Calculated properties

At the DFT-PBEsol level, TiMo<sub>3</sub>N<sub>4</sub> (P-3m1) shows a stiffness matrix element C44 of 231.6 GPa, a Hill-averaged Poisson ratio of 0.241, a polycrystalline P-wave velocity of 8.852 km/s, a polycrystalline shear wave velocity of 5.174 km/s and a Debye temperature from elastic constants of 800.7 K. According to DFT (LDA), NbW<sub>3</sub> (Fm-3m) has a stiffness matrix element C44 of 118.7 GPa, a Hill-averaged Poisson ratio of 0.305, a polycrystalline P-wave velocity of 5.298 km/s, a polycrystalline shear wave velocity of 2.805 km/s and a Debye temperature from elastic constants of 372.9 K. According to DFT-HSE06, Ac2CrAlO6 (P4/mmm) (remark: not the ground state) has a stiffness matrix element C44 of 138.1 GPa, a largest atomic spin magnetic moment of 2.526 μ_B, a Hill-averaged Poisson ratio of 0.234, a polycrystalline P-wave velocity of 6.497 km/s, a polycrystalline shear wave velocity of 3.831 km/s and a Debye temperature from elastic constants of 555.9 K. At the PET-OMat-S+D3(BJ) (machine-learned potential) level, ZrSe<sub>2</sub> (R-3m) shows a stiffness matrix element C44 of 7.50 GPa and a Hill-averaged Poisson ratio of 0.278. According to PET-OMat-S (machine-learned potential), TaNbRe4Mo2 (P-4m2) has a stiffness matrix element C44 of 116.0 GPa, a Hill-averaged Poisson ratio of 0.312, a polycrystalline P-wave velocity of 5.204 km/s, a polycrystalline shear wave velocity of 2.719 km/s and a Debye temperature from elastic constants of 360.0 K. According to PET-OMat-S (machine-learned potential), VCu<sub>3</sub> (Fm-3m) has a stiffness matrix element C44 of 113.6 GPa and a Hill-averaged Poisson ratio of 0.353. At the SevenNet-0 (machine-learned potential) level, Zr<sub>4</sub>Zn<sub>3</sub>In (P4/mmm) shows a stiffness matrix element C44 of 41.09 GPa, a Hill-averaged Poisson ratio of 0.397, a polycrystalline P-wave velocity of 4.021 km/s, a polycrystalline shear wave velocity of 1.665 km/s and a Debye temperature from elastic constants of 207.9 K. At the PET-OMAD-S (machine-learned potential) level, In2Ga2P3Sb (R3m) shows a stiffness matrix element C44 of 27.86 GPa, a Hill-averaged Poisson ratio of 0.286, an empirically estimated Vickers hardness of 4.706 GPa, a polycrystalline P-wave velocity of 4.608 km/s, a polycrystalline shear wave velocity of 2.525 km/s and a Debye temperature from elastic constants of 287.4 K.